First-principles data

## chalcopyrite CuAlS₂ (space group I4̄2d)
an optimally tuned hybrid (PBE-based, with a spin-orbit correction) results
computed direct–fundamental bandgap difference (optimally tuned hybrid functional): 0.00 eV

## GeO₂ (space group Pbcn)
an optimally tuned hybrid (PBE-based, with a spin-orbit correction) results
computed direct–fundamental bandgap difference (optimally tuned hybrid functional): 0.00 eV